DFT results

Formula & Space group & Theory & Y 4d partial density of states at the Fermi level per eV per Y atom & Cu 3d partial density of states at the Fermi level per eV per Cu atom & Sn 5s partial density of states at the Fermi level per eV per Sn atom & Sn 5p partial density of states at the Fermi level per eV per Sn atom \\
\hline
YCu4Sn & F-43m, No. 216 & DFT (r2SCAN) & 1.09 & 0.12 & 0.20 & 0.28 \\